[r²SCAN on a learned potential's paths] Y5Ge3O (space group P63/mcm), diffusion of interstitial oxygen, path: the easiest that leads in all three directions: migration barrier E_m for 3D percolation = 1.36 eV
[r²SCAN on a learned potential's paths] Ca2ZrO4 (space group Pbam), oxygen vacancy migration, ion charge: -2, path: the easiest that leads in all three directions: migration barrier E_m for 3D percolation = 1.28 eV